Calculated properties

| Formula | Space group | Theory | Result |
|---|---|---|---|
| B3 Ba4 N6 Na1 | Im-3m | r2SCAN | EFG tensor eigenvalue V_zz for Na 0.00 ×10²¹ V/m²; EFG tensor eigenvalue V_zz for Ba -9.63 ×10²¹ V/m²; EFG asymmetry (Ba) 0.00; absolute value of the nuclear quadrupole coupling constant of barium 55.0 MHz; highest nuclear quadrupole resonance frequency of barium 27.5 MHz; EFG tensor eigenvalue V_zz for B -3.40 ×10²¹ V/m² |
| Cd2 Mg1 Te3 | Cc | G0W0 from r2SCAN | calculated E_g^G₀W₀ 2.43 eV |